| Formula | Symmetry | System | Functional | Remark | Result |
|---|---|---|---|---|---|
| Sn$_2$V$_4$CN | P-3m1, No. 164 | - | r2SCAN | - | imaginary part of the interband dielectric function at 0.5 eV 83; imaginary part of the interband dielectric function at 0.75 eV 41; imaginary part of the interband dielectric function at 1 eV 34; imaginary part of the interband dielectric function at 1.25 eV 31; imaginary part of the interband dielectric function at 1.5 eV 25; imaginary part of the interband dielectric function at 2 eV 18 |
| NpBa$_2$F$_8$ | C2/m, No. 12 | - | r2SCAN | - | theoretical direct band gap 1.56 eV; theoretical E$_g$^SOC 1.47 eV |
| Ag2BiS3 | P-1 | (-121) surface, ending in 3 S over Ag4Bi2 | r2SCAN | - | surface energy per unit area 0.35 J/m^2 |
| PtIrHf$_2$ | Cmcm, No. 63 | - | r2SCAN | - | absorption cross section per unit volume of a small sphere in water from 400 to 700 nm 14 μm²/μm³; absorption cross section per unit volume of a small sphere in water from 700 to 1350 nm 5.1 μm²/μm³ |
| HgI | Cmme | - | HSE06+D3(BJ) | - | N(E) within ~0.2 eV of E$_F$ 0.605 states/eV per atom; mean Fermi velocity ⟨v$_F$⟩ 4.144 10⁵ m/s |
| ZrS$_3$ (zirconium trisulphide) | Cmcm, No. 63 | N$_\text{S}$ defect, Wyckoff position 8g (0.2, 0.91, 0.25) | HSE06 | - | E(1+/0) - E$_{VBM}$ 0.07 eV; E$_{CBM}$ - E(1+/0) 1.76 eV; E(0/1−) - E$_{VBM}$ 1.12 eV; E$_{CBM}$ - E(0/1−) 0.70 eV |
| NbTe3 | Cmcm | - | r2SCAN+rVV10 | - | unscreened free-carrier plasma energy ħω_p 3.78 eV; lowest bare plasma energy over all polarisations 1.47 eV; lowest plasmon energy 18.11 eV; solar absorptance α$_s$ (opaque) 54 %; T$_{lum}$ (film thickness 10 nm) 32 %; hyperbolic bandwidth 0.00 eV |
| Sr6YRh(BO3)6 | R-3 | Li on Sr's site | HSE06 | further charges may be stable | E(0/1−) - E$_{VBM}$ 1.04 eV; E$_{CBM}$ - E(0/1−) 3.35 eV |